Measurements on bulk BP (adamantine, F-43m) find a band gap of 2.0 eV (300 K).
Q: What does HSE06 give for an isolated sheet of BP in P6₃/mmc (2 layers) (remark: doubtful: the k-points may have missed a band edge, or a crossing of bands)?
A: The theoretical band gap is 0.8 eV.

Q: What does r²SCAN+rVV10 give for YAg₃Cl₆ in R3̄?
A: The mass per unit volume is 4.22 g/cm3, the energy above the lowest-energy combination of other phases is 24 meV atom⁻¹ and the cohesive energy per atom is 3.63 eV/atom.

Q: What does r²SCAN, for the best-conducting or the mean polarisation give for KNiSe₂ in R3̄m?
A: The lowest plasmon energy for the most conductive or the average polarisation is 3.10 eV.

Q: What does r2SCAN give for La₂MnH₇ in R3̄m?
A: The mass per unit volume is 3.88 g/cm3, the energy above the lowest-energy combination of other phases is 66 meV atom⁻¹ and the cohesive energy per atom is 3.25 eV/atom.

Task: estimate the r²SCAN+rVV10 result for K₂Se₂ in Cmce.
Answer: net spin moment 0.0 Bohr magnetons per atom

Q: What does r²SCAN+rVV10 give for VN₂Br₂ in Immm?
A: The site magnetic moment (max.) is 1.82 μ_B, the magnetic polarization J is 0.00 T and the FM stabilisation energy against the most favourable competing order is -131 meV per magnetic atom.

Task: estimate the r2SCAN result for Zr₂Pd₃ZnIn₂ in R3m.
Answer: volume 18 Å³/atom

Q: What does PBEsol, harmonic give for SrZrN₂ in R3̄m?
A: The lowest Γ-point optical phonon frequency (PBEsol, negative if imaginary) is 102 cm^-1, the ω_max(Γ) (PBEsol, no NAC) is 587 cm^-1, the min ω_ph(q) over cell-doubling q (PBEsol, < 0 if imaginary) is 43 cm^-1, the PBEsol minimum phonon frequency ω_min (negative if imaginary, otherwise set to 0) is 0 cm^-1, the upper edge of the PBEsol phonon spectrum is 614 cm^-1 and the mean vibrational frequency calculated with the PBEsol functional is 292 cm^-1.

Task: estimate the r²SCAN+rVV10 result for LiSr₂CuAs₂ in P6̄m2.
Answer: DOS effective mass of electrons m_de 2.257 m₀, lightest principal electron mass 0.43 m₀, m*_e along the heaviest axis 5.049 m₀, interband spacing to the next-higher band at the electron band edge 0.14 eV, hole DOS mass 0.56 m₀ and hole effective mass in the lightest direction 0.211 m₀

Task: estimate the HSE06 result for Zr₃Te₄I₄ in P3m1.
Answer: theoretical minimum direct band gap 1.24 eV

In the lab, unstrained HgGa2S4 (I-4) shows a smallest direct gap of 2.84 eV.
Task: estimate the GW (G0W0 from PBE) result for defect chalcopyrite HgGa₂S₄ in I4̄ (+2% uniaxial strain along [001]).
Answer: theoretical smallest direct gap 2.680 eV

Task: estimate the r²SCAN+rVV10 result for MnCrSi2N4 in P21.
Answer: net spin moment 0.0 Bohr magnetons per atom

Experimentally, RhAs2 (P21/c) has an optical gap of 1.15 eV (300 K, direct).
Task: estimate the PBE result for RhAs₂ in Pa3̄.
Answer: theoretical band gap 0.0 eV

Task: estimate the r2SCAN result for Mg7Ag in P-6m2.
Answer: theoretical band gap 0.0 eV

Q: What does r2SCAN give for BaTeO₃ in Pna2₁?
A: The net spin moment is 0.0 Bohr magnetons per atom.

Task: estimate the PBEsol result for Ni₃Si in Pm3̄m (-0.8% uniaxial strain along [110]) (remark: doubtful).
Answer: e-ph coupling constant 0.104 and 300 K electron mean free path 10.53 nm